tantalum arsenide (001) [I4₁md]/Zr₃AlN(010) [Cmcm]
functional: r2SCAN+rVV10
shortest film–substrate distance: 2.85 Å
ΔΦ (TaAs relative to Zr₃AlN): 0.40 eV

Ge₂HoNi₂ in I4/mmm
functional: HSE06
remark: not the ground state
net magnetic moment μ: 0.98 μB per atom

cubic double perovskite MnO₆Sr₂W in Fm-3m
functional: r2SCAN+U
avg. Bader vol. (Sr): 16.7 Å3
avg. Bader vol. (Mn): 8.9 Å3
avg. Bader vol. (W): 8.2 Å3
avg. Bader vol. (O): 13.4 Å3

AuBiCa₂ in P4/mmm
functional: r2SCAN+rVV10
reflectivity at 450 nm: 46 %
reflectivity at 550 nm: 70 %
reflectivity at 633 nm: 76 %
reflectivity at 650 nm: 76 %

LiPF6 in R-3, holes
functional: r2SCAN+SOC
remark: The holes are so heavy that they may hop rather than move in bands, which the calculation assumes
max. power factor/τ (T = 300 K): 8.9 ×10¹⁰ W/(m K² s)
max. power factor/τ (T = 600 K): 6.7 ×10¹⁰ W/(m K² s)
max. power factor/τ (T = 900 K): 5.3 ×10¹⁰ W/(m K² s)

Os₂U₂Zn in Immm
functional: r2SCAN
net magnetic moment μ: 0.53 μB per atom

Zr2Zn15Al2 in R-3m
functional: r2SCAN
DOS at E_F: 0.26 per eV per atom

AlGaIn₂SiTe₄ in P-3m1
functional: HSE06
calculated minimum direct band gap: 1.25 eV

O₄RhSb in P2₁/c, T/K = 600
functional: r2SCAN
median MFP of heat-carrying phonons: 20 nm
median v_g (heat carriers): 3.8 km s⁻¹
median τ of heat-carrying phonons: 5.1 ps

Pd₆SnTe in P4/mmm
functional: r2SCAN
reflectivity at 450 nm: 62 %
reflectivity at 550 nm: 62 %
reflectivity at 633 nm: 63 %
reflectivity at 650 nm: 63 %

HgTlInSnBr4 in Cm
functional: PBEsol
electron effective mass: 0.29 mₑ

Ga₄PtRh in I4₁/amd
functional: r2SCAN
interband contribution to ε_2 at 3 eV: 9.3
interband contribution to ε_2 at 5 eV: 3.9

AgLaSr₂Te₄ in P2/m
functional: r2SCAN+rVV10 shifted to the HSE06 gap
calculated absorption onset relative to the band gap: 1.09 eV
optical absorption edge at 10 μm⁻¹ (direct transitions only): 2.67 eV
direct contribution to the absorption coefficient at 589 nm: 0.24 per μm
limiting efficiency of a 0.5-micrometre-thick solar cell based on the direct absorption spectrum: 9.0 %

AsO₄Ta in P-1
functional: r2SCAN
stiffness matrix element C44: 33.2 GPa
stiffness matrix element C55: 41.7 GPa
stiffness matrix element C66: 60.7 GPa
stiffness matrix element C14: 6.6 GPa
stiffness matrix element C15: 8.3 GPa
stiffness matrix element C16: 6.1 GPa

wurtzite OZn in P6₃mc, Al(Zn)–Al(Zn) center
functional: r2SCAN
binding energy of the complex ((Al(Zn)-Al(Zn)) (q = +2) formed from Al(Zn) (q = +1) + Al(Zn) (q = +1), > 0 is attractive): -0.58 eV

Mo₆S₈Sb in R-3, Cu at infinite dilution
functional: r2SCAN
remark: it replaces Sb; with a chemical potential of -0.11 eV for the replaced atom
enthalpy of solution from the pure element: -0.34 eV